First-principles data

ZrCo₂Pt (space group #123) by DFT (r2SCAN) => Zr local moment -0.31 Bohr magnetons, Co local moment 1.32 Bohr magnetons, Pt local moment -0.04 Bohr magnetons
Li₃AmS₃ (space group #148) by DFT (r2SCAN) => Am local moment 5.87 Bohr magnetons, S local moment -0.07 Bohr magnetons